Computed values

GGA-PBE run on Tl2TeBr6 (P4/mnc) finished: conventional cell volume = 651.4 Å³, number of atoms in the cell = 18
r²SCAN run on BaBi3O4SeCl (P4/nmm) finished: cell volume (20 atoms) = 406.0 Å³, volume per atom = 20.30 Å³
r²SCAN run on Gd3InN (Pm-3m) finished: unit-cell volume (Z = 1) = 116.0 Å³, volume per atom = 23.19 Å³
GGA-PBEsol run on A15 Mo3Pt finished: unit cell volume = 121.7 Å³, number of atoms in the cell = 8
HSEsol run on Ti2WNi (Immm) finished: unit-cell volume (Z = 2) = 112.7 Å³, volume per atom = 14.08 Å³
LAK run on ScZrN2 (P4/mmm) finished: cell volume (Z = 1) = 48.07 Å³
r²SCAN run on CuMoO3 (P-1) finished: unit-cell volume (Z = 16) = 1067 Å³, volume per atom = 13.34 Å³
r2SCAN+rVV10 run on SnMgS2 (P4mm) finished: unit cell volume (Z = 1) = 98.41 Å³